- TiVO₃ (R3̄, no. 148): DFT-PBE (remark: not the ground state) cell volume (hexagonal axes) 309.1 Å³, number of formula units Z 6
- Sc₆Ni₂In (Immm, no. 71): DFT (r2SCAN) cell volume 737.6 Å³, number of atoms in the cell 36, volume per atom 20.49 Å³
- LaSb2O4I (P4/mmm): DFT-PBEsol cell volume (8 atoms) 143.1 Å³
- YGa₃Te₄ (I422, no. 97): DFT (r2SCAN) cell volume (Z = 2) 432.1 Å³